## Ni13Fe2O16 [C2/m]
HSE06 results
unit cell volume (62 atoms): 584.0 Å³

## Zr4Cd [I4/mmm]
r2SCAN results
unit cell volume (Z = 2): 226.5 Å³

## Pb2SSe [R-3m]
PBE results
unit cell volume (hexagonal axes, 12 atoms): 342.4 Å³

## CdSe [R3m]
PET-MAD-S 1.6 (machine-learned potential) results
unit cell volume (hexagonal axes, 30 atoms): 865.4 Å³

## BaOsCoO6 [P312]
r2SCAN results
unit cell volume: 126.4 Å³
number of atoms in the cell: 9

## AlS [Fmm2]
r2SCAN+D3(BJ) results
unit cell volume (16 atoms): 351.4 Å³
volume per atom: 21.96 Å³

## Sc11Nb3O24 [P1]
r2SCAN+rVV10 results
unit cell volume: 428.3 Å³
number of atoms in the cell: 38

## Mg2PbP2 [P-4m2]
PBE results
unit cell volume (5 atoms): 111.5 Å³

## Sc3InGaN5 [Imm2]
r2SCAN+SOC results
unit cell volume: 225.3 Å³
number of formula units Z: 2

## PdPt2B [Pnma]
r2SCAN results
unit cell volume: 211.0 Å³
number of formula units Z: 4

## La2C [R-3m]
r2SCAN+rVV10 results
unit cell volume (hexagonal axes): 248.8 Å³
number of formula units Z: 3
volume per atom: 27.65 Å³

## Sr2ZrTiO6 [P4/mmm]
PBE results
unit cell volume (10 atoms): 134.6 Å³